Crystal & Space group & Method & C$_v$(50 K) [J/(mol K)] & C$_v$(100 K) [J/(mol K)] & C$_v$(200 K) [J/(mol K)] & C$_v$(298 K) [J/(mol K)] & C$_v$(600 K) [J/(mol K)] & C$_v$(1000 K) [J/(mol K)] & experiment \\
\hline
BeS & R3m & r²SCAN & 2.4 & 10.8 & 26.6 & 36.0 & 45.6 & 48.2 & BeS (F-43m): heat capacity 34 J/(mol K) (298 K) \\
Si1 Ti1 & Cmcm, #63 & r²SCAN & 3.0 & 15.8 & 34.4 & 41.8 & 47.6 & 49.0 & Si1 Ti1 (Pnma): heat capacity 45.4 J/(mol K) (298 K) \\